DFT-r2SCAN run on Li3NaB2F10 (C2/m, no. 12) finished: lowest zone-centre optic mode frequency (negative when imaginary) = 51.29 cm-1
DFT-r2SCAN run on Be3Zn2SeTe4 (R3m), -1.5% uniaxial strain along [11-20] finished: lowest zone-centre optic mode frequency (negative when imaginary) = 38.56 cm-1
DFT-HSE06 run on A15 AuV3, (110) biaxial strain, ε = -0.8% finished: lowest zone-centre optic mode frequency (negative when imaginary) = 100.9 cm-1
DFT-PBEsol run on ZnCd2Mg3S6 (P3m1, no. 156) finished: lowest zone-centre optic mode frequency (negative when imaginary) = 31.49 cm-1, ε_∞ (isotropic average) = 5.089, average κ_L at 300 K = 7.835 W/m·K, basal-plane (⊥ c) lattice thermal conductivity at T = 300 K = 9.828 W/m·K, directionally averaged lattice thermal conductivity at 300 K without isotope scattering = 8.082 W/m·K, mean long-wavelength refractive index = 2.256
DFT-HSE06 run on MgBaS2 (Cmcm, no. 63) finished: lowest zone-centre optic mode frequency (negative when imaginary) = -43.04 cm-1
DFT-PBEsol run on Ca4AsSe2Cl (I4/mmm) finished: lowest zone-centre optic mode frequency (negative when imaginary) = 84.74 cm-1
PET-OMat-S (machine-learned potential) run on SiSn (P3m1) finished: lowest zone-centre optic mode frequency (negative when imaginary) = 40.64 cm-1
DFT-r2SCAN run on Al2CN2O2 (P63/mmc, no. 194) finished: lowest zone-centre optic mode frequency (negative when imaginary) = 17.71 cm-1, ε_∞ (isotropic average) = 3.233, mean long-wavelength refractive index = 1.798, optical anisotropy Δn (n_e − n_o) = 0.211